DFT results

We ran HSE06+SOC on Sr$_5$Sn$_2$P$_6$ (Pbam) and found that its intrinsic S at T = 600 K (DOS scattering model) is -808 uV/K and its intrinsic S at T = 900 K (DOS scattering model) is -539 uV/K.

When MgNi$_3$B$_2$ (P6$_4$22) is calculated with r²SCAN, the V/N is 10 Å³/atom.

We ran r²SCAN+rVV10 on ZnSn$_2$SiO$_5$ (P2$_1$/c) and found that its ΔE$_f$ is -2.0 eV/atom.

When a Re-on-Ga substitution in glassy InGaZnO$_4$ (site-averaged) is calculated with r²SCAN (remark: the same calculation in HSE06 failed its lab check; a learned potential made the glass; only 2 of 6 sites gave a value), the (0/−) thermodynamic transition level above the valence band edge is 2.24 eV and the (+/−) thermodynamic transition level above the valence band edge is 2.15 eV.